Simulation summary

We ran mBEEF on Ti4CuNi [P4/mmm] (at 4 GPa) and found that its D(E) averaged from about 0.2 eV below to about 0.2 eV above E$_F$ is 0.615 states/eV per atom.